Simulation summary

HgMgS<sub>2</sub> in R-3m, no. 166; r2SCAN; volume of the unit cell (hexagonal axes) 289.0 Å³; number of formula units Z 3
Au<sub>2</sub>Ca<sub>3</sub>Mg in Immm, no. 71; r2SCAN; volume of the conventional unit cell (12 atoms) 316.7 Å³
Cd<sub>3</sub>HgSTe<sub>4</sub>Zn in P1, no. 1; PET-OMat-S+D3(BJ) (machine-learned potential); volume of the unit cell (10 atoms) 312.1 Å³
CaMgO<sub>6</sub>Sn<sub>2</sub> in R3, no. 146; rigid-ion Morse (force field); unit cell volume (hexagonal axes, Z = 3) 371.7 Å³
V2Fe2Au in P4/mbm; r2SCAN; unit-cell volume 136.7 Å³; number of formula units Z 2
α-magnesium sulphate; PBEsol+U; unit cell volume 266.7 Å³; number of formula units Z 4; volume per atom 11.11 Å³
B<sub>6</sub>In<sub>5</sub>O<sub>18</sub>Os in P321, no. 150; r2SCAN; conventional cell volume (Z = 2) 618.0 Å³; volume per atom 10.30 Å³
D022 Ni<sub>3</sub>V; PET-OMat-S (machine-learned potential); volume of the conventional unit cell (8 atoms) 89.32 Å³
MnCo3Ga12 in Amm2; r2SCAN; conventional cell volume 498.9 Å³; number of atoms in the cell 32
AlSb in P42/mnm; HSE06; unit cell volume 247.3 Å³; number of atoms in the cell 8
AlIn3NPAs2 in Pmm2; PBEsol; unit-cell volume (8 atoms) 179.9 Å³; volume per atom 22.49 Å³
ordered ZnSe<sub>0.25</sub>S<sub>0.25</sub>Te<sub>0.5</sub> in #42; Stillinger-Weber (force field); cell volume (32 atoms) 797.5 Å³
NbO<sub>8</sub>Ru<sub>2</sub>Ta in Immm, no. 71; PBEsol; unit-cell volume 265.4 Å³; number of atoms in the cell 24
Lu<sub>2</sub>MoO<sub>5</sub> in P4/m, no. 83; r2SCAN; unit-cell volume (64 atoms) 803.8 Å³
CuGa<sub>3</sub>P<sub>2</sub>S<sub>2</sub> in P-4m2, no. 115; SOGGA11; cell volume V (Z = 1) 157.2 Å³
Ni<sub>2</sub>PdPtSi<sub>4</sub> in Pm, no. 6; MACE-MPA-0 (machine-learned potential); unit-cell volume 109.2 Å³; number of formula units Z 1
AuMgRbTe<sub>2</sub> in I-4m2, no. 119; AM05; unit-cell volume 308.5 Å³; number of atoms in the cell 10
BeTe<sub>2</sub>Zn in I-42d, no. 122; LDA; cell volume (16 atoms) 387.0 Å³; volume per atom 24.19 Å³
27R-silicon carbide; PBEsol; conventional cell volume (hexagonal axes) 558.9 Å³; number of formula units Z 27
BiMo<sub>3</sub> in Pm-3n, no. 223; r2SCAN+rVV10; cell volume V 137.8 Å³; number of atoms in the cell 8; volume per atom 17.22 Å³
HgSnN2 in I-42d; PBEsol; volume of the unit cell 255.0 Å³; number of atoms in the cell 16
LuO<sub>8</sub>Ta<sub>2</sub>Y in P2, no. 3; r2SCAN; unit cell volume 145.6 Å³; number of atoms in the cell 12; volume per atom 12.13 Å³
GaIrRuV in F-43m, no. 216; r2SCAN+rVV10; conventional cell volume (16 atoms) 216.9 Å³
AlNbO<sub>6</sub>Ti in P4<sub>2</sub>nm, no. 102; r2SCAN; cell volume (18 atoms) 185.8 Å³
AsF<sub>6</sub>Rb<sub>2</sub>Tl in Fm-3m, no. 225; r2SCAN+rVV10; volume of the conventional unit cell (40 atoms) 786.0 Å³
NbRuNiSi2 in I-4m2; PET-OMat-S (machine-learned potential); unit cell volume (10 atoms) 140.5 Å³; volume per atom 14.05 Å³
O<sub>4</sub>TaTi in P-42<sub>1</sub>m, no. 113; r2SCAN; unit cell volume 136.2 Å³; number of atoms in the cell 12
Ca<sub>2</sub>O<sub>6</sub>SeZn in R-3, no. 148; HSE06; unit cell volume (hexagonal axes) 328.7 Å³; number of atoms in the cell 30
hexagonal Laves phase CaMg<sub>2</sub>; MACE-MPA-0 (machine-learned potential); conventional cell volume (12 atoms) 340.5 Å³
CGe<sub>2</sub>NbSi<sub>2</sub> in Imm2, no. 44; PBE; conventional cell volume 217.6 Å³; number of atoms in the cell 12
Ti5W4Ir in P4/mmm; PBEsol; volume of the unit cell 152.8 Å³; number of formula units Z 1
HfIrMnRh in P-42m, no. 111; PBEsol; cell volume V 244.6 Å³; number of atoms in the cell 16; volume per atom 15.29 Å³